Computed values

At the r2SCAN level, double perovskite LiLa2NbO6 shows a number of electrons in occupied 2p states per O atom of 4.8 and a band center ε_2p − E_VBM of occupied O states of -1.60 eV. According to r2SCAN, Ti2Nb2Mo3 (C2/m, No. 12) has a compression modulus of 190 GPa. According to r2SCAN+SOC, Cr(PO4)F (C2/c, No. 15) has a MAE density of 0.036 MJ/m³, a magnetic anisotropy energy (MAE) of 0.018 meV per magnetic atom and a magnetic polarization J (spin only) of 0.29 T. At the G₀W₀@r2SCAN level, CaGa2O4 (P2_1, No. 4) (gap: G0W0) shows a calculated lowest direct QP bandgap (G0W0, before subtracting the exciton binding energy) of 5.71 eV. According to r2SCAN, K4AtO5 (I4) has an energy separation to the next valence band of the same spin of 0.33 eV. According to r2SCAN+U, TiVO4 (P2_1/c, No. 14) has an energy above hull (E_hull) of 55 meV per atom and a density of 4.23 g/cm3. According to optB86b-vdW, Sr2H2Te (I4/mmm, No. 139) has a volume of 22 A^3/atom. At the r2SCAN level, Nb5V2Mo4 (C2/m, No. 12) shows a calculated bandgap energy of 0.0 eV. At the r2SCAN level, K2BiUO6 (P4/m) shows a closest U–O contact distance of 1.98 Å, a closest Bi–O contact distance of 2.08 Å and a closest K–O contact distance of 2.84 Å. According to r2SCAN, W2MnB2 (P4/mbm, No. 127) has a CIELAB lightness L* of 78, a colour parameter a* of 1, a color parameter b* of 4 and a C* of 4. According to HSE06+SOC, Y2AgP2O (C2/m, No. 12) has an intrinsic S(300 K) along the σ_max axis of -417 μV/K, an intrinsic S(600 K) along the σ_max axis of -209 μV/K, an intrinsic S(900 K) along the σ_max axis of -151 μV/K, a S (undoped, second-best conducting axis, 300 K) of -121 μV/K, a S (undoped, second-best conducting axis, 600 K) of -12 μV/K and a S (undoped, second-best conducting axis, 900 K) of 20 μV/K. According to r2SCAN, Zr2PdGe2 (P4/mbm) has an electric field gradient Vzz at Zr of -3.48 ×10²¹ V/m², an electric field gradient asymmetry η at the zirconium nucleus of 0.46, a magnitude of e²qQ/h at the Zr site of 14.8 MHz, a max. NQR freq. (Zr) of 4.28 MHz, an electric field gradient Vzz at Pd of -5.09 ×10²¹ V/m² and an electric field gradient asymmetry η at the palladium nucleus of 0.00. At the r2SCAN+rVV10 level, Cs2LiGaP2 (Ibam) shows a band center ε_3p − E_VBM of occupied P states of -1.52 eV. According to r2SCAN, Mg2Pd9Bi (P4/mmm, No. 123) has a reflectance at a wavelength of 450 nm of 63 %, a reflectance at a wavelength of 550 nm of 63 %, a reflectance at a wavelength of 633 nm of 63 % and a reflectance at a wavelength of 650 nm of 63 %. According to HSE06+D3, ordered In0.5Ga0.5Se (P3m1, No. 156) (external pressure of 1 GPa) has a minimum optical phonon frequency ω_min at the Γ point (imaginary modes negative) of 18.51 1/cm. At the r2SCAN level, Ca2RhIr3 (R-3m) shows a density of states at the Fermi level of 0.72 per eV per atom.